SevenNet-l3i5 (machine-learned potential) predicts that In$_{3}$AlAs$_{2}$Sb$_{2}$ (Cmm2, no. 35) (-1% uniaxial strain along [010]) has a strain energy of 0.533 meV atom⁻¹ and a σ$_{uniaxial}$ (tensile > 0) of -0.544 GPa.
r2SCAN+D3(BJ) gives InSiTe$_{3}$ (P-31m, no. 162) (+2.4% biaxial strain in the (0001) plane) a strain energy of 10.95 meV atom⁻¹ and an average in-plane stress (tensile positive) of 2.239 GPa.
GFN1-xTB (tight binding) predicts that Bi3SbSe2Te4 (R3m) (-1.5% uniaxial strain along [1-100]) has a strain energy of 0.906 meV atom⁻¹ and a σ$_{uniaxial}$ (tensile > 0) of -0.670 GPa.
HSE06 gives In$_{4}$N$_{2}$PSb (P3m1, no. 156) (-3% biaxial strain in the (0001) plane, other dimensions held) (remark: doubtful) a strain energy of 22.12 meV atom⁻¹.
PET-MAD-S 1.6 (machine-learned potential) predicts that RbLiZnS$_{2}$ (C2/c, no. 15) (+4.5% biaxial strain in the (100) plane, other dimensions held) has a strain energy of 21.93 meV atom⁻¹ and an average in-plane stress (tensile positive) of 3.189 GPa.
MACE-MPA-0 (machine-learned potential) gives Ba2HfO4 (I4/mmm) (+1% biaxial strain in the (110) plane) a strain energy of 2.279 meV atom⁻¹ and an average in-plane stress (tensile positive) of 2.087 GPa.
WC predicts that tellurium (P3$_{1}$21, no. 152) (+5.4% shear strain between [11-20] and [1-100]) has a strain energy of 6.181 meV atom⁻¹ and a shear stress component of 1.141 GPa.
r2SCAN predicts that Pd$_{6}$Se (R-3m, no. 166) (-1% uniaxial strain along [1-100]) has a strain energy of 0.059 meV atom⁻¹ and a σ$_{uniaxial}$ (tensile > 0) of -0.219 GPa.
EAM (force field) predicts that Zr$_{3}$PdNiCuAl$_{3}$ (P-6, no. 174) (+0.75% biaxial strain in the (11-20) plane) has a strain energy of 0.460 meV atom⁻¹ and an average in-plane stress (tensile positive) of 0.562 GPa.
r2SCAN+D3(BJ) predicts that TeP2O6F2 (P-3) (+2% biaxial strain in the (0001) plane) has a strain energy of 1.125 meV atom⁻¹ and an average in-plane stress (tensile positive) of 0.894 GPa.
PBEsol gives antiperovskite Sr3SnO (Pm-3m) (+0.8% uniaxial strain along [001]) a strain energy of 0.441 meV atom⁻¹ and a σ$_{uniaxial}$ (tensile > 0) of 0.671 GPa.
MACE-MPA-0 (machine-learned potential) predicts that Mn$_{2}$Ni$_{4}$PtPd (Pmmm, no. 47) (+0.75% biaxial strain in the (001) plane) has a strain energy of 1.068 meV atom⁻¹ and an average in-plane stress (tensile positive) of 1.751 GPa.